First-principles data

We ran r2SCAN meta-GGA on Sr2Ni3 [Cmce] and found that its DOS at the Fermi level is 0.51 per eV per atom.
When CaMgP2Se6 [R3] is calculated with r2SCAN+rVV10, the slope of E_g versus pressure is -16.2 meV/GPa, the calculated derivative of the band gap with respect to ln V is 0.34 eV, the calculated hydrostatic deformation potential of the lowest direct gap (dE/d ln V) is 0.29 eV and the bulk modulus is 20.9 GPa.
We ran r2SCAN meta-GGA on Zr3InCN [P-3m1] and found that its DOS at the Fermi level is 0.42 per eV per atom.
When HfCuAl [Imm2] is calculated with r2SCAN meta-GGA, the mean Bader atomic volume of hafnium is 15.4 Å³, the mean Bader atomic volume of copper is 20.4 Å³ and the mean Bader atomic volume of aluminum is 13.0 Å³.
When AgHgI2 [P-1] is calculated with r2SCAN+rVV10, the elastic constant C44 is 7.6 GPa, the elastic constant C55 is 8.1 GPa, the elastic constant C66 is 10.4 GPa, the elastic constant C14 is -0.5 GPa, the elastic constant C15 is -0.5 GPa and the elastic constant C16 is 3.0 GPa.
We ran r2SCAN+rVV10 with HSE06 band edges on PtSTe on GaSe (remark: this method failed a lab check: barrier for holes) and found that its VBM of GaSe relative to PtSTe is -1.368 eV.
We ran r2SCAN+U on Ba4Fe3O10 [I4/mmm] and found that its spin polarization of the current is 100 %.
When holes in Hf3GeO8 [P-43m] is calculated with r2SCAN + spin-orbit coupling (remark: The holes are so heavy that they may hop rather than move in bands, which the calculation assumes), the S at carrier concentration 1e+18 cm⁻³ and T = 600 K is 896 uV/K, the S at carrier concentration 1e+19 cm⁻³ and T = 600 K is 697 uV/K, the S at carrier concentration 1e+20 cm⁻³ and T = 600 K is 499 uV/K and the S at carrier concentration 1e+21 cm⁻³ and T = 600 K is 299 uV/K.
When RuRh2In4 [I4/mmm] is calculated with r2SCAN meta-GGA, the main component V_zz of the EFG tensor at Ru is -3.19 ×10²¹ V/m², the EFG asymmetry (Ru) is 0.00, the Ru quadrupolar coupling constant C_Q (absolute value) is 35.4 MHz, the highest nuclear quadrupole resonance frequency of ruthenium is 10.6 MHz, the main component V_zz of the EFG tensor at Rh is -3.32 ×10²¹ V/m² and the EFG asymmetry (Rh) is 0.54.
When V12NiGe3 [Pmmm] is calculated with r2SCAN meta-GGA, the average V Bader charge is 0.47 e, the average Ni Bader charge is -1.44 e and the average Ge Bader charge is -1.41 e.
We ran r2SCAN+U on Li6Co2OF11 [P1] and found that its calculated E_g is 1.7 eV.
When LiNa2SbSeS3 [Cm] is calculated with DFT (PBEsol), the softest optical mode frequency at q = 0 (negative if unstable) is 60.74 cm^-1, the average high-frequency dielectric constant is 5.511 and the long-wavelength index of refraction (isotropic average) is 2.348.